* CHfMoN [P-6]: optB88-vdW (remark: doubtful: it includes the strain energy of another functional's geometry) formation energy -0.65 eV per atom